{"formula": "hcp La", "sg": "P63/mmc", "xc": "AM05", "unit-cell volume [Å³]": 70.27, "number of atoms in the cell": 2}